Calculated properties

B2 Ni2 Y1 in Fddd by HISS+SOC → calculated band gap 0.00 eV
Ag1 Na3 Pu2 S6 in C2/m by HSE06 hybrid DFT → calculated band gap 1.13 eV
La1 Se3 Y1 in Cmcm by HSE06 hybrid DFT → calculated band gap 1.18 eV
Mg1 Rb6 Sn6 Tl6 in R$\bar{3}$ by HSE06 hybrid DFT → calculated band gap 0.67 eV
Ag1 Bi1 Cu1 O3 in Pc by HSE06 hybrid DFT → calculated band gap 0.40 eV
Cs1 Rb1 Se5 in P2$_1$2$_1$2$_1$ by r²SCAN+rVV10 → calculated band gap 1.03 eV
O12 Sc4 Ti3 in P1 by GW (G₀W₀@r²SCAN) → calculated band gap 4.81 eV
Ag1 Cr1 S4 Ta1 in Imma by HSE06 hybrid DFT → calculated band gap 0.00 eV
Be2 N3 P1 in Cmc2$_1$ by evGW0 → calculated band gap 7.38 eV
Ag3 Ba2 O6 Y1 in P4/mmm, at 4 GPa by DFT (PBEsol) → calculated band gap 0.00 eV
Cd5 Pb1 Se6 in C2/m by r2SCAN meta-GGA → calculated band gap 0.33 eV
C4 Nb2 Ti3 in C2/m, -3.6% biaxial strain in the (010) plane by vdW-DF-cx → calculated band gap 0.00 eV
Cd1 P1 Rb1 in P$\bar{6}$m2, on the lattice of CsCdP by v2-sregTM (remark: doubtful: the gap is so narrow that the bands may be crossed or inverted) → calculated band gap 0.07 eV
RbKCaPbO4 in P2/m by HLE17 → calculated band gap 1.68 eV
Ag1 C2 Li1 in P$\bar{6}$m2, +3% biaxial strain in the (0001) plane, other dimensions held by HSE12 → calculated band gap 3.00 eV
O7 Tl4 V2 in P$\bar{3}$m1 by an optimally tuned hybrid with spin-orbit coupling → calculated band gap 3.36 eV